Computed values

According to r2SCAN+rVV10, Ag₃CdIn₄ (R3̄m) has an unscreened plasma frequency along a of 9.17 eV, an ωp (E ∥ b) of 9.17 eV, a c-axis plasma frequency of 6.94 eV and a largest plasma energy ħω_p along any direction of 9.17 eV.